Simulation summary

r2SCAN+rVV10 gives orthorhombic CsRb2InP2 (Ibam) a principal EFG component Vzz at the Cs site of -17.6 ×10²¹ V/m², a (Vxx − Vyy)/Vzz at the Cs site of 0.30, a modulus of the cesium nuclear quadrupole coupling e²Qq/h of 1.46 MHz, a highest ν_NQR(Cs) of 0.309 MHz, a principal EFG component Vzz at the Rb site of -7.51 ×10²¹ V/m² and a (Vxx − Vyy)/Vzz at the Rb site of 0.54.
r2SCAN gives tetragonal RuPd (P4/nmm) a principal EFG component Vzz at the Ru site of 0.78 ×10²¹ V/m², a (Vxx − Vyy)/Vzz at the Ru site of 0.00, a modulus of the ruthenium nuclear quadrupole coupling e²Qq/h of 8.65 MHz, a highest ν_NQR(Ru) of 2.59 MHz, a principal EFG component Vzz at the Pd site of 2.25 ×10²¹ V/m² and a (Vxx − Vyy)/Vzz at the Pd site of 0.00.
r2SCAN predicts that Ca2Rh2Sn (C2/c) has a principal EFG component Vzz at the Sn site of -13.2 ×10²¹ V/m² and a (Vxx − Vyy)/Vzz at the Sn site of 0.22.
r2SCAN+U gives monoclinic Y2CuPdO6 (P21/c) a principal EFG component Vzz at the Y site of -7.88 ×10²¹ V/m², a (Vxx − Vyy)/Vzz at the Y site of 0.30, a principal EFG component Vzz at the Cu site of 19.8 ×10²¹ V/m², a (Vxx − Vyy)/Vzz at the Cu site of 0.19, a modulus of the copper nuclear quadrupole coupling e²Qq/h of 105 MHz and a highest ν_NQR(Cu) of 53.0 MHz.
r2SCAN+rVV10 predicts that PtAlTe4 (C2/m) has a principal EFG component Vzz at the Al site of 0.83 ×10²¹ V/m², a (Vxx − Vyy)/Vzz at the Al site of 0.70, a modulus of the aluminum nuclear quadrupole coupling e²Qq/h of 2.95 MHz and a highest ν_NQR(Al) of 0.820 MHz.
r2SCAN gives monoclinic FrCu3TiS4 (P21/m) a principal EFG component Vzz at the Fr site of 4.71 ×10²¹ V/m², a (Vxx − Vyy)/Vzz at the Fr site of 0.11, a principal EFG component Vzz at the Ti site of -1.73 ×10²¹ V/m², a (Vxx − Vyy)/Vzz at the Ti site of 0.17, a modulus of the titanium nuclear quadrupole coupling e²Qq/h of 10.3 MHz and a highest ν_NQR(Ti) of 2.20 MHz.
r2SCAN gives tetragonal La5AgIn4 (P4/mmm) a principal EFG component Vzz at the Ag site of 2.62 ×10²¹ V/m² and a (Vxx − Vyy)/Vzz at the Ag site of 0.00.
r2SCAN gives monoclinic SrAgGe2O6 (C2/c) a principal EFG component Vzz at the Ge site of -8.76 ×10²¹ V/m², a (Vxx − Vyy)/Vzz at the Ge site of 0.13, a modulus of the germanium nuclear quadrupole coupling e²Qq/h of 41.5 MHz and a highest ν_NQR(Ge) of 6.91 MHz.
r2SCAN+rVV10 gives orthorhombic NaTl2SnBr5 (Cmc21) a principal EFG component Vzz at the Na site of 0.27 ×10²¹ V/m², a (Vxx − Vyy)/Vzz at the Na site of 0.69, a modulus of the sodium nuclear quadrupole coupling e²Qq/h of 0.667 MHz, a highest ν_NQR(Na) of 0.360 MHz, a principal EFG component Vzz at the Sn site of 5.29 ×10²¹ V/m² and a (Vxx − Vyy)/Vzz at the Sn site of 0.98.
r2SCAN gives tetragonal SrRh4Si3 (P4/mmm) a principal EFG component Vzz at the Sr site of -6.49 ×10²¹ V/m², a (Vxx − Vyy)/Vzz at the Sr site of 0.00, a modulus of the strontium nuclear quadrupole coupling e²Qq/h of 47.9 MHz, a highest ν_NQR(Sr) of 7.98 MHz, a principal EFG component Vzz at the Rh site of -1.76 ×10²¹ V/m² and a (Vxx − Vyy)/Vzz at the Rh site of 0.09.
r2SCAN gives orthorhombic Y2MnFe2 (Pmmn) a principal EFG component Vzz at the Y site of -6.59 ×10²¹ V/m², a (Vxx − Vyy)/Vzz at the Y site of 0.50, a principal EFG component Vzz at the Mn site of 3.14 ×10²¹ V/m², a (Vxx − Vyy)/Vzz at the Mn site of 0.74, a modulus of the manganese nuclear quadrupole coupling e²Qq/h of 25.1 MHz and a highest ν_NQR(Mn) of 6.92 MHz.
r2SCAN gives tetragonal Ru2Zn2Ge (P4/mbm) a principal EFG component Vzz at the Ru site of 3.75 ×10²¹ V/m², a (Vxx − Vyy)/Vzz at the Ru site of 0.24, a modulus of the ruthenium nuclear quadrupole coupling e²Qq/h of 41.7 MHz, a highest ν_NQR(Ru) of 12.4 MHz, a principal EFG component Vzz at the Zn site of 6.19 ×10²¹ V/m² and a (Vxx − Vyy)/Vzz at the Zn site of 0.81.
r2SCAN gives monoclinic CaCoC2 (Cc) a principal EFG component Vzz at the Ca site of -0.90 ×10²¹ V/m², a (Vxx − Vyy)/Vzz at the Ca site of 0.95, a modulus of the calcium nuclear quadrupole coupling e²Qq/h of 0.887 MHz, a highest ν_NQR(Ca) of 0.172 MHz, a principal EFG component Vzz at the Co site of 11.2 ×10²¹ V/m² and a (Vxx − Vyy)/Vzz at the Co site of 0.92.
r2SCAN+rVV10 gives rhombohedral Ag5Br4F (R3m) a principal EFG component Vzz at the F site of 0.38 ×10²¹ V/m² and a (Vxx − Vyy)/Vzz at the F site of 0.00.
r2SCAN gives BaLa2MgCo (P4/mmm) a principal EFG component Vzz at the Co site of -9.34 ×10²¹ V/m², a (Vxx − Vyy)/Vzz at the Co site of 0.00, a modulus of the cobalt nuclear quadrupole coupling e²Qq/h of 94.9 MHz and a highest ν_NQR(Co) of 20.3 MHz.
r2SCAN+rVV10 predicts that Ba8Sb3AsI4 (R-3m) has a principal EFG component Vzz at the Sb site of 4.72 ×10²¹ V/m², a (Vxx − Vyy)/Vzz at the Sb site of 0.34, a modulus of the antimony nuclear quadrupole coupling e²Qq/h of 62.0 MHz, a highest ν_NQR(Sb) of 18.2 MHz, a principal EFG component Vzz at the As site of 3.15 ×10²¹ V/m² and a (Vxx − Vyy)/Vzz at the As site of 0.00.
r2SCAN gives orthorhombic Sc2PtSe (Cmcm) a principal EFG component Vzz at the Se site of 2.75 ×10²¹ V/m² and a (Vxx − Vyy)/Vzz at the Se site of 0.11.
r2SCAN predicts that Ba3Mg4Ag4 (Immm) has a principal EFG component Vzz at the Mg site of -0.49 ×10²¹ V/m², a (Vxx − Vyy)/Vzz at the Mg site of 0.30, a modulus of the magnesium nuclear quadrupole coupling e²Qq/h of 2.35 MHz and a highest ν_NQR(Mg) of 0.692 MHz.
r2SCAN+rVV10 gives triclinic C19H15FO2 (P-1) a principal EFG component Vzz at the F site of 27.4 ×10²¹ V/m² and a (Vxx − Vyy)/Vzz at the F site of 0.19.
r2SCAN+rVV10 gives Sc4AsTe4 (C2/m) a principal EFG component Vzz at the As site of -0.37 ×10²¹ V/m², a (Vxx − Vyy)/Vzz at the As site of 0.07, a modulus of the arsenic nuclear quadrupole coupling e²Qq/h of 2.76 MHz and a highest ν_NQR(As) of 1.38 MHz.
r2SCAN predicts that monoclinic RbBeH3 (P21/c) has a principal EFG component Vzz at the Rb site of -2.52 ×10²¹ V/m², a (Vxx − Vyy)/Vzz at the Rb site of 0.08, a modulus of the rubidium nuclear quadrupole coupling e²Qq/h of 8.13 MHz, a highest ν_NQR(Rb) of 4.07 MHz, a principal EFG component Vzz at the Be site of 0.67 ×10²¹ V/m² and a (Vxx − Vyy)/Vzz at the Be site of 0.50.
r2SCAN gives orthorhombic BaCu2AlS4 (I222) a principal EFG component Vzz at the S site of -7.33 ×10²¹ V/m², a (Vxx − Vyy)/Vzz at the S site of 0.74, a modulus of the sulfur nuclear quadrupole coupling e²Qq/h of 12.3 MHz and a highest ν_NQR(S) of 6.69 MHz.
r2SCAN+rVV10 gives monoclinic C4H12Cl2FeO4 (P21/c) a principal EFG component Vzz at the Fe site of 16.5 ×10²¹ V/m², a (Vxx − Vyy)/Vzz at the Fe site of 0.24, a principal EFG component Vzz at the Cl site of 6.51 ×10²¹ V/m², a (Vxx − Vyy)/Vzz at the Cl site of 0.71, a modulus of the chlorine nuclear quadrupole coupling e²Qq/h of 12.9 MHz and a highest ν_NQR(Cl) of 6.94 MHz.
r2SCAN+U predicts that rhombohedral MnZrO3 (R-3) has a principal EFG component Vzz at the Mn site of 1.80 ×10²¹ V/m², a (Vxx − Vyy)/Vzz at the Mn site of 0.00, a modulus of the manganese nuclear quadrupole coupling e²Qq/h of 14.3 MHz, a highest ν_NQR(Mn) of 4.30 MHz, a principal EFG component Vzz at the Zr site of 6.92 ×10²¹ V/m² and a (Vxx − Vyy)/Vzz at the Zr site of 0.00.